Computed values

When PdNi₂Te₆ in #162 is calculated with r2SCAN+rVV10, the volume-specific absorption cross-section σ_abs/V of a small sphere in H₂O (400–700 nm) is 20 μm²/μm³ and the volume-specific absorption cross-section σ_abs/V of a small sphere in H₂O (700–1350 nm) is 3.5 μm²/μm³.
We ran DFT-r2SCAN on W₄NbSc in #216 and found that its volume-specific absorption cross-section σ_abs/V of a small sphere in H₂O (400–700 nm) is 9.1 μm²/μm³ and its volume-specific absorption cross-section σ_abs/V of a small sphere in H₂O (700–1350 nm) is 2.9 μm²/μm³.
When NbMo2 in I4/mmm is calculated with DFT-r2SCAN, the volume-specific absorption cross-section σ_abs/V of a small sphere in H₂O (400–700 nm) is 9.8 μm²/μm³ and the volume-specific absorption cross-section σ_abs/V of a small sphere in H₂O (700–1350 nm) is 3.8 μm²/μm³.
When ScMgCu in P-62m is calculated with DFT-r2SCAN, the volume-specific absorption cross-section σ_abs/V of a small sphere in H₂O (400–700 nm) is 28 μm²/μm³ and the volume-specific absorption cross-section σ_abs/V of a small sphere in H₂O (700–1350 nm) is 4.8 μm²/μm³.